DFT results

At the SevenNet-l3i5 (machine-learned potential) level, MoAg8 [I4/mmm] shows a volume of the conventional unit cell of 327.7 Å³, a number of formula units Z of 2 and a volume per atom of 18.21 Å³.
According to r2SCAN+rVV10, RbRhAs [P4/nmm] has a unit cell volume (6 atoms) of 180.4 Å³.
At the r²SCAN level, YPt5As [P4/mmm] shows a conventional cell volume (Z = 1) of 119.1 Å³.
According to PBEsol, SrZn2Bi2 [P-3m1] has a volume of the unit cell (Z = 1) of 142.1 Å³.
At the r2SCAN+rVV10 level, Fr3P2Cl9 [P-3m1] shows a conventional cell volume (Z = 1) of 418.7 Å³ and a volume per atom of 29.91 Å³.
At the r²SCAN level, La2RuRh4B4 [Fmmm] shows a volume of the unit cell (44 atoms) of 625.7 Å³.
According to PBEsol, HfPtNiIn [F-43m] has a cell volume (16 atoms) of 261.4 Å³.
According to r²SCAN, La8Sc7HfO24 [P-1] has a unit cell volume of 536.4 Å³ and a number of atoms in the cell of 40.
According to r²SCAN, Ta4Co3Ni [Amm2] has a unit cell volume of 224.7 Å³, a number of atoms in the cell of 16 and a volume per atom of 14.05 Å³.
At the r²SCAN level, La4In2O [I4/mmm] shows a volume of the conventional unit cell of 424.0 Å³ and a number of atoms in the cell of 14.
According to r²SCAN, Sc6MnSb2 [P-62m] has a volume of the conventional unit cell of 205.7 Å³ and a number of atoms in the cell of 9.
According to Tersoff (force field), α-cristobalite silicon(IV) oxide [P4_12_12] has a unit cell volume of 183.7 Å³, a number of atoms in the cell of 12 and a volume per atom of 15.31 Å³.
At the Tersoff (force field) level, Ge3Si [P3m1] shows a volume of the conventional unit cell of 87.74 Å³ and a number of formula units Z of 1.
At the HSE06 level, GaB2P3 [Imm2] shows a conventional cell volume of 169.1 Å³, a number of formula units Z of 2 and a volume per atom of 14.09 Å³.
According to r²SCAN, In2PAs [P3m1] has a unit cell volume (12 atoms) of 325.1 Å³ and a volume per atom of 27.09 Å³.
According to revTPSS, TaReB [Pmma] has a cell volume (18 atoms) of 221.4 Å³ and a volume per atom of 12.30 Å³.